First-principles data

Rb2Au3SiAs (R3m) by r²SCAN+rVV10 → total magnetic moment 0.00 μB/formula unit
Ca₂CoH₄ (I4/mmm) by r2SCAN meta-GGA → total magnetic moment 0.00 μB/formula unit
MgIr₂O₆ (P321) by r2SCAN meta-GGA → total magnetic moment 0.00 μB/formula unit
Ag₂FeSnSe₂S₂ (Pc) by DFT (PBEsol) (remark: not the ground state) → total magnetic moment 3.98 μB/formula unit
MnFeNi₂ (P4/mmm) by DFT (PBEsol) → total magnetic moment 0.00 μB/formula unit
ZnMn₂O₃ (P4̄m2) by HSE06 hybrid DFT → total magnetic moment 0.00 μB/formula unit
η-Zr₃V₃N by r2SCAN meta-GGA → total magnetic moment 0.08 μB/formula unit
BaPdCl4 (P42/mmc) by r²SCAN+rVV10 → total magnetic moment 0.00 μB/formula unit
YCr₃ZnO₈ (P3m1) by PBE+U (remark: another spin order may be lower) → total magnetic moment 6.99 μB/formula unit
WFe₃Al₂ (Cmmm) by r2SCAN meta-GGA → total magnetic moment 0.00 μB/formula unit
NaBaAgSiO4 (I-4) by r2SCAN meta-GGA → total magnetic moment 0.00 μB/formula unit
Ga₂(SO₄)(TeO₃)(OH)₂ (P2₁/m) by r²SCAN+D4 → total magnetic moment 0.00 μB/formula unit
BiFeSc₂O₆ (R3) by r²SCAN+U → total magnetic moment 0.00 μB/formula unit
Mg2Cr2S5 (C2/m) by r²SCAN+rVV10 (remark: the magnetic order is undecided) → total magnetic moment 6.00 μB/formula unit
Li₂Mg₂Hg₃Al₂S₉ (P1) by r²SCAN+rVV10 → total magnetic moment 0.00 μB/formula unit
IrTe₂ (iridium ditelluride) (C2/m) by r2SCAN meta-GGA → total magnetic moment 0.00 μB/formula unit